Calculated properties

When Fe2Hf3Ni (space group P4/mmm) (+2% uniaxial strain along [100]) is calculated with DFT-HSE06, the theoretical energy band gap is 0.00 eV.
When the ordered Mg0.75Zn0.25Ga(1 0 0) surface (space group Immm) (6.0 Å film) is calculated with r²SCAN+SOC, the theoretical energy band gap is 0.00 eV.
We ran DFT-HSE06 on Fe2Si3 (space group P-3m1) and found that its theoretical energy band gap is 0.00 eV.
We ran DFT-HSE06 on CuZnZr4 (space group P4/mmm) (on the lattice of Ti4CuZn) and found that its theoretical energy band gap is 0.00 eV.
We ran DFT-r2SCAN on Mg3Ta2Mo2Si2N10 (space group P-3m1) and found that its theoretical energy band gap is 0.00 eV.
We ran DFT-HSE06 on CuO9S3 (space group Cc) and found that its theoretical energy band gap is 3.93 eV.
We ran DFT-r2SCAN on AlCoLa3 (space group C2/m) and found that its theoretical energy band gap is 0.00 eV.
We ran r²SCAN+U on CoO7Rb4Si2 (space group P-1) and found that its theoretical energy band gap is 2.61 eV.
We ran DFT-r2SCAN on In5Sb3Se3 (space group Pmm2) and found that its theoretical energy band gap is 0.27 eV.
We ran DFT-HSE06 on K3NpSc2Te6 (space group C2/m) and found that its theoretical energy band gap is 1.58 eV.
We ran DFT-HSE06 on magnesium aluminate spinel (-0.5% biaxial strain in the (110) plane) and found that its theoretical energy band gap is 7.24 eV.
We ran DFT-HSE06 on Zn2Ge2AsP3 (space group C2) and found that its theoretical energy band gap is 1.84 eV.